DFT results

Bi$_{2}$ZnCaBa (space group Cmc2$_{1}$)
functional: DFT-HSE06
calculated band-gap energy: 0.42 eV

Zn$_{3}$MgO$_{4}$ (space group Cm), $\mathrm{Mg_{Zn}}$ defect, 2a site (0.25, 0, 0.91), most favorable growth conditions for the defect
functional: r2SCAN with HSE06 band edges
energy of formation for net charge 0 with the electron chemical potential at the VBM: 0.11 eV

WPO$_{5}$ (space group P2$_{1}$2$_{1}$2$_{1}$)
functional: r2SCAN+U shifted to the HSE06 gap
refractive index n$_{a}$ at 589 nm: 0.94
n$_{b}$(589 nm): 0.58
refractive index for 589 nm light polarised parallel to the c-axis: 0.59

Al$_{2}$CaSr$_{2}$As$_{4}$ (space group C2/m)
functional: r2SCAN+rVV10 and r2SCAN
Fröhlich α (electrons): 0.731
polaron binding energy E$_{pol}$ (electron): 19 meV
electron polaron mass: 0.33 m₀
Fröhlich electron-phonon coupling parameter for holes: 0.938
binding energy of the hole polaron: 25 meV
m* (hole polaron): 0.65 m₀

In$_{2}$K$_{2}$Te$_{3}$ (space group C2/m)
functional: DFT-HSE06
calculated band-gap energy: 1.63 eV

CdGeAsP (space group Cc)
functional: DFT-r2SCAN
RMS atomic displacement (Cd, a axis, 298 K): 0.119 Å
root-mean-square displacement of cadmium atoms along b at 298 K: 0.118 Å
Cd c-axis RMS displacement at 298 K: 0.125 Å
RMS atomic displacement (Ge, a axis, 298 K): 0.093 Å
root-mean-square displacement of germanium atoms along b at 298 K: 0.092 Å
Ge c-axis RMS displacement at 298 K: 0.090 Å

MoS$_{2}$ (space group P$\bar{6}$m2)
functional: r2SCAN+rVV10
nearest-neighbour Mo–S distance: 2.40 Å

Ag$_{4}$Rb$_{2}$S$_{3}$ (space group C2/m), $\mathrm{S_{i}}$ defect, Δμ at the growth limit of lowest defect ΔH$_{f}$
functional: r2SCAN with HSE06 band edges
remark: further charges may be stable
energy of formation for net charge 0 with the electron chemical potential at the VBM: 0.92 eV
energy of formation for net charge -2 with the electron chemical potential at the VBM: 3.45 eV

Au$_{4}$Sr$_{4}$As$_{3}$P (space group Imm2), under biaxial strain of -1.5% in the (001) plane
functional: DFT-HSE06
calculated minimum vertical band gap: 0.794 eV
energy relative to the unstrained structure: 2.604 meV per atom
mean in-plane normal stress in the tension-positive convention: -1.096 GPa

Ba$_{3}$As$_{14}$ (space group P2$_{1}$/c)
functional: r2SCAN+rVV10
average Ba Bader charge: 1.41 e
average As Bader charge: -0.30 e

Mn$_{3}$C$_{2}$ (space group R$\bar{3}$c)
functional: DFT-r2SCAN
formation energy: -0.01 eV/atom

AsON (space group Pmn2$_{1}$)
functional: r2SCAN+rVV10
net spin moment: 0.00 μB per atom